crystal; space group; system; method; remark; result; measured
diamond cubic Si; Fd3̄m; substitutional Zn; r2SCAN with HSE06 band edges; further charges may be stable; "ε(-/0) − E_v 0.45 eV; E_c − ε(-/0) 0.70 eV; ε(2-/-) − E_v 0.66 eV; E_c − ε(2-/-) 0.49 eV"; Si (Fd-3m): defect level above the valence band 0.57 eV (for Zn, acceptor), defect level below the conduction band 0.55 eV (for Zn, acceptor), defect level above the valence band 0.33 eV (for Zn, double acceptor, 0/- transition, Si site), defect level below the conduction band 0.52 eV (for Zn, double acceptor, -/2- level)
beta-AgAlO₂; -; substitutional N impurity at the O site, Wyckoff site 4a, x = 0.12, y = 0.17, z = 0.44; HSE06; -; "ε(-/0) − E_v 1.83 eV; E_c − ε(-/0) 0.55 eV"; -
Na3Tm2InSe6; C2/m; Mg on In's site; r2SCAN+rVV10 with HSE06 band edges; "further charges may be stable; 4f levels left out"; "ε(-/0) − E_v 0.29 eV; E_c − ε(-/0) 1.91 eV"; -
BaAg2S2; P-3m1; interstitial S; HSE06; -; "ε(0/+) − E_v 0.21 eV; E_c − ε(0/+) 1.75 eV; ε(2-/0) − E_v 1.81 eV; E_c − ε(2-/0) 0.15 eV"; -
α-quartz O₂Si; P3₂21; substitutional Al impurity at the Si site adjacent to a substitutional N impurity at the O site; HSE06; -; "ε(0/+) − E_v 1.51 eV; E_c − ε(0/+) 6.27 eV; ε(-/0) − E_v 3.10 eV; E_c − ε(-/0) 4.68 eV; ε(2-/-) − E_v 5.61 eV; E_c − ε(2-/-) 2.18 eV"; -
NdB3O6; C2/c; Mg on Nd's site; HSE06; "further charges may be stable; 4f levels left out"; "ε(-/0) − E_v 0.86 eV; E_c − ε(-/0) 6.53 eV"; -
B₂MgO₅Sr; P2₁/c; missing Sr atom; HSE06; -; "ε(-/0) − E_v 1.11 eV; E_c − ε(-/0) 5.51 eV; ε(2-/-) − E_v 1.36 eV; E_c − ε(2-/-) 5.26 eV"; -
alpha-BiO₄Ta; -; missing Bi atom; HSE06; -; "ε(2+/3+) − E_v 0.48 eV; E_c − ε(2+/3+) 3.97 eV; ε(+/2+) − E_v 0.94 eV; E_c − ε(+/2+) 3.51 eV; ε(3-/+) − E_v 1.21 eV; E_c − ε(3-/+) 3.24 eV"; -
amorphous La2Si2O7; -; interstitial C, mean over sites; HSE06; "this method failed its lab check; a learned potential made the glass"; "ε(-/+) − E_v 3.48 eV; E_c − ε(-/+) 2.36 eV; ε(2-/0) − E_v 3.68 eV; E_c − ε(2-/0) 2.15 eV; ε(3-/-) − E_v 4.25 eV; E_c − ε(3-/-) 1.59 eV"; -
α-MoO₃; Pnma; substitutional Sb impurity at the Mo site; HSE06; -; "ε(2+/3+) − E_v 0.59 eV; E_c − ε(2+/3+) 2.96 eV"; -
Al₂Se₂Te; I4₁md; substitutional F impurity at the Te site; HSE06; -; "ε(0/+) − E_v 1.60 eV; E_c − ε(0/+) 1.69 eV; ε(-/0) − E_v 1.98 eV; E_c − ε(-/0) 1.31 eV; ε(3-/-) − E_v 2.90 eV; E_c − ε(3-/-) 0.39 eV"; -
Rh₂Se₄Zn; Fd3̄m; missing Se atom; HSE06; -; "ε(2-/-) − E_v 1.32 eV; E_c − ε(2-/-) 0.01 eV"; -
Ca2GeSiN4; I-4; Ca on Ge's site; r2SCAN with HSE06 band edges; -; "ε(3+/4+) − E_v 0.37 eV; E_c − ε(3+/4+) 4.64 eV; ε(+/3+) − E_v 0.46 eV; E_c − ε(+/3+) 4.55 eV; ε(0/+) − E_v 0.99 eV; E_c − ε(0/+) 4.02 eV"; -
CsF₄Sb; Pbam; antisite Sb on the Cs sublattice, 4g site at (0.09, 0.12, 0); r2SCAN with HSE06 band edges; From another starting structure this defect rearranged the whole cell, so a lower form exists, its energies are upper limits, and its levels may be wrong; "ε(2+/3+) − E_v 0.51 eV; E_c − ε(2+/3+) 5.33 eV; ε(4-/-) − E_v 3.93 eV; E_c − ε(4-/-) 1.91 eV"; -
Ge3Si13; P1; B on Ge's site, site 1a at 0 0 0; HSE06; -; "ε(-/0) − E_v 0.03 eV; E_c − ε(-/0) 1.07 eV"; -
tetragonal rutile O₂Sn; -; substitutional Al impurity at the Sn site adjacent to a substitutional Al impurity at the Sn site; HSE06; -; "ε(0/+) − E_v 0.36 eV; E_c − ε(0/+) 2.48 eV; ε(-/0) − E_v 0.65 eV; E_c − ε(-/0) 2.19 eV; ε(2-/-) − E_v 1.56 eV; E_c − ε(2-/-) 1.28 eV"; -